DFT results

Calculations on the NV⁻ colour centre with one cap and one back Ge atom in diamond strained by (+2, +1.2, +2)% with ΔSCF r²SCAN yield a zero-phonon line (ZPL) of 1.404 eV.